YFe5B2 (Immm) / r2SCAN / formation energy relative to the convex hull: 27 meV/atom / cohesion energy: 5.19 eV per atom / density of states at the Fermi level: 0.37 per eV per atom / unenhanced Sommerfeld coefficient γ: 7.04 mJ/(mol K²) / mass density: 6.87 g/cm3
barium palladium silicide Ba4PdSi3 (Pmm2) / r2SCAN / formation energy relative to the convex hull: 77 meV/atom / cohesion energy: 3.81 eV per atom / density of states at the Fermi level: 0.44 per eV per atom / unenhanced Sommerfeld coefficient γ: 8.40 mJ/(mol K²) / mass density: 4.81 g/cm3
intermetallic MnNi4In (F-43m) / r2SCAN / formation energy relative to the convex hull: 77 meV/atom / cohesion energy: 4.17 eV per atom / density of states at the Fermi level: 0.60 per eV per atom / unenhanced Sommerfeld coefficient γ: 8.52 mJ/(mol K²) / mass density: 8.80 g/cm3
RbLaO2 (R-3m) / r2SCAN / lattice vibrational entropy at 50 K: 15.6 J/(mol K) / lattice vibrational entropy at 100 K: 44.4 J/(mol K) / lattice vibrational entropy at 200 K: 92.4 J/(mol K) / lattice vibrational entropy at 298 K: 127.2 J/(mol K) / lattice vibrational entropy at 600 K: 193.2 J/(mol K) / lattice vibrational entropy at 1000 K: 243.6 J/(mol K)
Lu3Ga2Al3O12 (Ia-3d) / r2SCAN, quasi-harmonic to first order, at constant pressure, with the electrons' part, if any / r2SCAN-calculated heat capacity Cp at 300 K: 366 J/(mol K)
NiSi2P3 (Imm2), -1.5% uniaxial strain along [001] / PBEsol+DMFT / γ_el: 4.212 mJ/(mol K²)
platinum gold antimonide PtAuSb4 (P21/c) / r2SCAN / formation energy relative to the convex hull: 13 meV/atom / cohesion energy: 3.50 eV per atom / density of states at the Fermi level: 0.42 per eV per atom / unenhanced Sommerfeld coefficient γ: 5.88 mJ/(mol K²) / mass density: 10.06 g/cm3 / SOC-corrected formation energy: -0.280 eV per atom
Zr4C2O (C2/m) / r2SCAN / formation energy relative to the convex hull: 55 meV/atom / cohesion energy: 7.26 eV per atom / density of states at the Fermi level: 0.35 per eV per atom / unenhanced Sommerfeld coefficient γ: 5.81 mJ/(mol K²) / mass density: 6.61 g/cm3
CrPSeS3 (C2/m) / r2SCAN+rVV10 / heat capacity C_v at 50 K: 25.8 J/(mol K) / heat capacity C_v at 100 K: 66.6 J/(mol K) / heat capacity C_v at 200 K: 111.0 J/(mol K) / heat capacity C_v at 298 K: 128.4 J/(mol K) / heat capacity C_v at 600 K: 143.4 J/(mol K) / heat capacity C_v at 1000 K: 147.6 J/(mol K)
NaCu2(SeO4)2(OH)2 (C2/m) / r2SCAN / heat capacity C_v at 50 K: 61 J/(mol K) / heat capacity C_v at 100 K: 136 J/(mol K) / heat capacity C_v at 200 K: 231 J/(mol K) / heat capacity C_v at 298 K: 289 J/(mol K) / heat capacity C_v at 600 K: 366 J/(mol K) / heat capacity C_v at 1000 K: 393 J/(mol K)
intermetallic Pd6ZnAl5 (Immm) / r2SCAN / formation energy relative to the convex hull: 25 meV/atom / cohesion energy: 4.52 eV per atom / density of states at the Fermi level: 0.30 per eV per atom / unenhanced Sommerfeld coefficient γ: 8.5 mJ/(mol K²) / mass density: 8.20 g/cm3
intermetallic CaTaRh2 (P4/mmm) / r2SCAN / formation energy relative to the convex hull: 0.0 meV/atom / cohesion energy: 5.76 eV per atom / density of states at the Fermi level: 0.68 per eV per atom / unenhanced Sommerfeld coefficient γ: 6.40 mJ/(mol K²) / mass density: 9.68 g/cm3 / SOC-corrected formation energy: -0.528 eV per atom
strontium ruthenium silicide SrRuSi (P4/nmm) / r2SCAN / formation energy relative to the convex hull: 0.0 meV/atom / cohesion energy: 4.90 eV per atom / density of states at the Fermi level: 0.28 per eV per atom / unenhanced Sommerfeld coefficient γ: 1.98 mJ/(mol K²) / mass density: 4.70 g/cm3
PrPd2As2 (I4/mmm) / r2SCAN / formation energy relative to the convex hull: 28 meV/atom / density of states at the Fermi level: 0.28 per eV per atom / unenhanced Sommerfeld coefficient γ: 3.35 mJ/(mol K²) / mass density: 8.68 g/cm3
yttrium nickel silicide YNi3Si2 (P6/mmm) / PBEsol+DMFT / γ_el: 11.772 mJ/(mol K²)
intermetallic Ba4SnBi4 (P42/nmc) / r2SCAN+rVV10 / formation energy relative to the convex hull: 41 meV/atom / cohesion energy: 3.46 eV per atom / density of states at the Fermi level: 0.08 per eV per atom / unenhanced Sommerfeld coefficient γ: 1.71 mJ/(mol K²) / mass density: 6.47 g/cm3 / SOC-corrected formation energy: -0.965 eV per atom
intermetallic Ti3VZn4 (Pmmm) / r2SCAN / formation energy relative to the convex hull: 32 meV/atom / cohesion energy: 3.29 eV per atom / density of states at the Fermi level: 0.47 per eV per atom / unenhanced Sommerfeld coefficient γ: 8.88 mJ/(mol K²) / mass density: 6.31 g/cm3
bismuth titanium selenide BiTiSe2 (C2/c) / r2SCAN / formation energy relative to the convex hull: 69 meV/atom / cohesion energy: 3.91 eV per atom / density of states at the Fermi level: 0.46 per eV per atom / unenhanced Sommerfeld coefficient γ: 4.32 mJ/(mol K²) / mass density: 6.92 g/cm3 / SOC-corrected formation energy: -0.910 eV per atom
Cu3Si (I4/mmm) / r2SCAN / formation energy relative to the convex hull: 36 meV/atom / cohesion energy: 4.13 eV per atom / density of states at the Fermi level: 0.29 per eV per atom / unenhanced Sommerfeld coefficient γ: 2.72 mJ/(mol K²) / mass density: 7.82 g/cm3
HfTiBS (P-3m1) / PBEsol+DMFT / γ_el: 4.908 mJ/(mol K²)
intermetallic Co2Ga3 (I4/mmm), double counting: fixed, bands: pbesol, kelvin: 600 / PBEsol+DMFT at 600 K with a fixed double counting / magnetic-ion character at the poorer band edge in DMFT, set to 0 if gapless or if a wide band determines the gap: 0.00 % / electronic heat capacity coefficient by DMFT: 19.5 mJ/(mol K²)
ordered TaW4.5Mo0.5 (10-10) surface (P-3m1), 3.9 Å film / PBEsol+DMFT / γ_el: 10.062 mJ/(mol K²)
plutonium antimonide PuSb2 (Cmce) / r2SCAN+rVV10 / cohesion energy: 3.81 eV per atom / density of states at the Fermi level: 0.46 per eV per atom / unenhanced Sommerfeld coefficient γ: 3.27 mJ/(mol K²) / mass density: 9.71 g/cm3 / SOC-corrected formation energy: -0.710 eV per atom
ZnGaAsS (R3m) / r2SCAN / heat capacity C_v at 50 K: 25.2 J/(mol K) / heat capacity C_v at 100 K: 55.2 J/(mol K) / heat capacity C_v at 200 K: 83.2 J/(mol K) / heat capacity C_v at 298 K: 91.6 J/(mol K) / heat capacity C_v at 600 K: 97.6 J/(mol K) / heat capacity C_v at 1000 K: 98.8 J/(mol K)
intermetallic TiCoZn2 (P21/m) / r2SCAN / cohesion energy: 3.29 eV per atom / density of states at the Fermi level: 0.54 per eV per atom / unenhanced Sommerfeld coefficient γ: 5.12 mJ/(mol K²) / mass density: 7.31 g/cm3
intermetallic Fe5Al6 (Immm), +1% biaxial strain in the (010) plane / PBEsol+DMFT / γ_el: 110.1 mJ/(mol K²)
intermetallic V5MoRu4 (P4/mmm) / r2SCAN / formation energy relative to the convex hull: 22 meV/atom / cohesion energy: 5.72 eV per atom / density of states at the Fermi level: 0.89 per eV per atom / unenhanced Sommerfeld coefficient γ: 21.0 mJ/(mol K²) / mass density: 9.23 g/cm3
intermetallic TiAu2In (Fm-3m) / PBEsol / lowest Γ-point phonon frequency excluding acoustic modes (imaginary reported as negative): 84.17 cm⁻¹ / mean linear expansion coefficient α at 300 K: 14.76 ×10⁻⁶ K⁻¹ / Grüneisen γ(300 K): 2.754 / isobaric heat capacity at 300 K: 102.28 J/(mol K) / entropy at 298.15 K: 188.96 J/(mol K)
YNbO4 (P2/c) / r2SCAN / mean linear expansion coefficient α at 300 K: 7.000 ×10⁻⁶ K⁻¹ / Grüneisen γ(300 K): 1.295 / isobaric heat capacity at 300 K: 114.06 J/(mol K) / entropy at 298.15 K: 107.34 J/(mol K)
intermetallic Zr6Co2In (Immm) / r2SCAN / formation energy relative to the convex hull: 104 meV/atom / cohesion energy: 5.28 eV per atom / density of states at the Fermi level: 0.85 per eV per atom / unenhanced Sommerfeld coefficient γ: 18.00 mJ/(mol K²) / mass density: 7.07 g/cm3
barium manganese tin fluoride BaMnSnF6 (P3) / r2SCAN+U / lattice vibrational entropy at 50 K: 33.3 J/(mol K) / lattice vibrational entropy at 100 K: 96.3 J/(mol K) / lattice vibrational entropy at 200 K: 205.2 J/(mol K) / lattice vibrational entropy at 298 K: 282.6 J/(mol K) / lattice vibrational entropy at 600 K: 432.0 J/(mol K) / lattice vibrational entropy at 1000 K: 545.4 J/(mol K)
intermetallic Sr3Mg8Zn (R3m) / r2SCAN / formation energy relative to the convex hull: 114 meV/atom / cohesion energy: 1.71 eV per atom / density of states at the Fermi level: 0.59 per eV per atom / unenhanced Sommerfeld coefficient γ: 16.8 mJ/(mol K²) / mass density: 2.49 g/cm3